DFT results

bilayer with SnS$_2$ on top of MoO$_3$ by HSE06 with r²SCAN's spin-orbit shift -> calculated lower sheet's gap 3.04 eV, calculated upper sheet's gap 2.46 eV
Ba2CaPt4Sn3 (P-4m2) by r2SCAN meta-GGA -> volume 25.0 Å³/atom